First-principles data

Formula & Space group & Theory & Remark & Result \\
\hline
Ca$_{2}$TlNaCl$_{8}$ & P2/m, No. 10 & r2SCAN+rVV10 & - & energy above hull 24 meV/atom; cohesive energy 3.59 eV/atom; density 3.08 g/cm³; formation energy with spin-orbit coupling -2.043 eV/atom \\
PaNd$_{2}$K$_{2}$Se$_{6}$ & C2/m, No. 12 & r2SCAN+rVV10 & 4f levels left out & energy above hull 23 meV/atom; density 4.94 g/cm³; net moment without 4f moments 1 μB per formula unit; formation energy with spin-orbit coupling -1.895 eV/atom \\
Hg$_{2}$AsF$_{3}$ & P$\bar{1}$, No. 2 & r2SCAN+rVV10 & - & energy above hull 86 meV/atom; cohesive energy 2.65 eV/atom; density 7.20 g/cm³; formation energy with spin-orbit coupling -1.426 eV/atom \\
Pm4SmN5 & I4 & r2SCAN meta-GGA & 4f levels left out & energy above hull 0.0 meV/atom; density 8.05 g/cm³ \\
AgYbS$_{2}$ & I4$_{1}$/amd, No. 141 & r2SCAN meta-GGA & - & energy above hull 0.0 meV/atom; cohesive energy 4.08 eV/atom; density 6.81 g/cm³; formation energy with spin-orbit coupling -1.391 eV/atom \\
SrSnSe2 & Pmc21 & r2SCAN+rVV10 & - & energy above hull 17 meV/atom; cohesive energy 4.12 eV/atom; density 5.44 g/cm³; formation energy with spin-orbit coupling -1.412 eV/atom \\
C$_{4}$H$_{10}$N$_{2}$ & P2$_{1}$/c, No. 14 & r2SCAN+rVV10 & - & energy above hull 122 meV/atom; cohesive energy 4.13 eV/atom; density 1.22 g/cm³ \\
Li2SnP2O7 & P-1 & r2SCAN meta-GGA & - & energy above hull 29 meV/atom; cohesive energy 5.05 eV/atom; density 3.38 g/cm³; formation energy with spin-orbit coupling -2.289 eV/atom \\
SnICl & Pnma, No. 62 & r2SCAN+rVV10 & - & energy above hull 0.0 meV/atom; cohesive energy 2.97 eV/atom; density 4.93 g/cm³; formation energy with spin-orbit coupling -0.874 eV/atom \\
Np$_{3}$ZnRb$_{2}$O$_{12}$ & C2/m, No. 12 & r2SCAN meta-GGA & - & energy above hull 45 meV/atom; cohesive energy 5.34 eV/atom; density 6.07 g/cm³; formation energy with spin-orbit coupling -2.613 eV/atom \\
MoNaRb$_{2}$Cl$_{6}$ & Fm$\bar{3}$m, No. 225 & r2SCAN+U+rVV10 & - & energy above hull 0.0 meV/atom; density 3.11 g/cm³ \\
C10H18CaCl2F2N2O4 & P21 & r2SCAN+rVV10 & - & energy above hull 206 meV/atom; cohesive energy 4.45 eV/atom; density 1.51 g/cm³ \\
CrCeNa$_{2}$F$_{8}$ & P$\bar{1}$, No. 2 & r2SCAN+U & - & energy above hull 110 meV/atom; density 3.93 g/cm³ \\
AgZnF3 & Pm-3m & r2SCAN meta-GGA & - & energy above hull 33 meV/atom; cohesive energy 3.39 eV/atom; density 6.04 g/cm³ \\
cubic FrPaS3 & Pm-3m, cubic & r2SCAN+rVV10 & - & energy above hull 0.0 meV/atom; density 6.19 g/cm³; formation energy with spin-orbit coupling -1.822 eV/atom \\
ULa$_{3}$Cs$_{3}$Te$_{8}$ & R$\bar{3}$m, No. 166 & r2SCAN+rVV10 & - & energy above hull 33 meV/atom; cohesive energy 4.32 eV/atom; density 5.12 g/cm³; formation energy with spin-orbit coupling -1.579 eV/atom \\
AcTl$_{3}$Sb$_{2}$Te$_{6}$ & C2/m, No. 12 & r2SCAN+rVV10 & - & energy above hull 34 meV/atom; cohesive energy 3.21 eV/atom; density 7.20 g/cm³; formation energy with spin-orbit coupling -0.547 eV/atom \\
CuBa$_{2}$O$_{2}$I$_{2}$ & I4/mmm, No. 139 & r2SCAN+rVV10 & - & energy above hull 54 meV/atom; cohesive energy 4.42 eV/atom; density 5.88 g/cm³; formation energy with spin-orbit coupling -1.958 eV/atom \\
Ra3Fe2O6 & I4/mmm & r2SCAN+U & - & energy above hull 0.0 meV/atom; density 8.01 g/cm³; formation energy with spin-orbit coupling -2.324 eV/atom \\
Fr$_{2}$TeSe$_{8}$ & P$\bar{1}$, No. 2 & r2SCAN+rVV10 & - & energy above hull 47 meV/atom; density 5.21 g/cm³; formation energy with spin-orbit coupling -0.432 eV/atom \\
PtMnBa$_{2}$O$_{6}$ & P$\bar{3}$m1, No. 164 & r2SCAN+U & - & energy above hull 16 meV/atom; density 7.12 g/cm³; formation energy with spin-orbit coupling -2.174 eV/atom \\
CuMn2(PO4)3 & P-1 & r2SCAN+U & - & energy above hull 50 meV/atom; density 3.66 g/cm³ \\
SnSr$_{2}$Te$_{3}$ & Immm, No. 71 & r2SCAN+rVV10 & - & energy above hull 38 meV/atom; cohesive energy 3.89 eV/atom; density 5.27 g/cm³; formation energy with spin-orbit coupling -1.406 eV/atom \\
Na$_{2}$BrO$_{6}$Cl & P2$_{1}$, No. 4 & r2SCAN meta-GGA & - & energy above hull 127 meV/atom; cohesive energy 2.85 eV/atom; density 2.95 g/cm³ \\